Computed values

Formula & Space group & System & Method & Remark & Result \\
\hline
film of Fm-3m NdTe(100) on P63/mmc MoS2(0001) & - & - & r²SCAN+rVV10 & this method failed a lab check: work of separation & work of separation 0.637 J/m² \\
KAuS5 & Ibam & As on S's site, site 16k at 0.21 0.18 0.11, in the growth that favours it most & r²SCAN with HSE06 band edges & - & formation energy with Fermi level at valence band top (charge +1) 0.39 eV; formation energy with Fermi level at valence band top (charge 0) 1.17 eV; formation energy with Fermi level at valence band top (charge -1) 2.81 eV \\
monoclinic Y4In2O & P21/m, #11 & - & r²SCAN & metallic, and in good metals electrons carry most of the heat & bulk over shear modulus 1.96; longitudinal sound speed 4.25 km/s; transverse sound speed 2.34 km/s; mean sound speed 2.61 km/s; Debye temperature 261 K; minimum lattice thermal conductivity 0.56 W/(m K) \\
tetragonal CaMg30CrO32 & P4/mmm, #123 & - & HSE06 & - & calculated band gap 2.78 eV \\
monoclinic C2H4P4 & Cc, #9 & - & HSE06+D3 & - & calculated smallest direct gap 3.141 eV; hole mass (harmonic mean over directions) 2.235 m_e \\
tetragonal strontium bismuth tantalum oxide & - & - & r²SCAN & has imaginary modes; without LO-TO splitting & top optical phonon 779 cm⁻¹ \\
hexagonal TaRu3 & P-6m2, #187 & at a temperature of 300 K & r²SCAN & - & median free path (heat carriers) 17 nm; median speed (heat carriers) 2.3 km/s; median lifetime (heat carriers) 6.8 ps \\
film of Pm-3m LaMg(100) on Pca21 CoAsS(010) & - & - & r²SCAN+rVV10 & - & shortest distance across 2.70 Å; interface dipole -2.55 eV \\
monoclinic BaCa5Te6 & C2/m, #12 & point defect F_Te, Wyckoff position 4i (0.26, 0, 0.74), at the chemical potential limit that most favours the defect & r²SCAN+rVV10 with HSE06 band edges & further charges may be stable & formation energy with Fermi level at valence band top (charge +1) -0.70 eV \\
tetragonal ordered TiCu2Ga0.5Al0.5 & P4/mmm, #123 & - & r²SCAN & - & wavelength (dip in reflectance) 510 nm; reflectance (dip in reflectance) 35 % \\
hexagonal Li3Ca3Bi2Sb & P-62m, #189 & - & r²SCAN shifted to the HSE06 gap + spin-orbit coupling & - & refractive index at 589 nm (across c) 4.61; refractive index at 589 nm (along c) 3.65 \\
scheelite-type zirconium(IV) silicate & - & at a temperature of 300 K & r²SCAN & - & cubic forces at classical thermal displacements percent of harmonic 12; four phonon percent of heat carrying phonons scattering 2; tunnelling percent of conductivity 2 \\
monoclinic NaGd3Ti2Sb2O14 & C2/m, #12 & - & HSE06 & - & calculated least direct gap 4.11 eV; calculated band gap with spin-orbit coupling 4.06 eV \\
monoclinic VPdAu & C2/c, #15 & double counting: fixed, bands: r2scan, kelvin: 600 & r²SCAN+DMFT at 600 K with a fixed double counting, paramagnetic & - & paramagnet's gap by DMFT 0.0 eV; paramagnet's largest lasting local moment along one axis by DMFT 0.92 μB; largest instantaneous local moment along one axis by DMFT 2.20 μB \\
triclinic BaIrO5 & P-1, #2 & - & HSE06 & - & sizes of the largest moments within atomic spheres (O) 0.46 μB; sizes of the largest moments within atomic spheres (Ir) 0.30 μB \\
monoclinic CaGe4O9 & C2, #5 & - & r²SCAN & - & hole mass (at 4° from c) 3.9 m_e; hole mass (at 4° from the normal to the bc plane) 20 m_e; hole mass (along b) 24 m_e \\